Calculated properties

BaY2Si2O7F2 (P-1), N on O's site, site 2i at 0.32 0.07 0.35 | r2SCAN with HSE06 band edges | spectral width of the emission at T = 300 K (e⁻ capture, initial q = 0) 0.81 eV